We ran r²SCAN+rVV10 on R-3m HgIn(11-20) on F-43m HoNiSb(110) (remark: this method failed a lab check: work of separation) and found that its work of separation is 1.60 J/m². We ran r²SCAN+rVV10 on a-Si–Ca–O–N (24.9 at.% Si, 15.3 at.% Ca, 49 at.% O and 10.8 at.% N) (remark: a learned potential made the glass) and found that its harmonic heat capacity (500 K) is 0.912 J/(g K) and its harmonic heat capacity (600 K) is 0.962 J/(g K).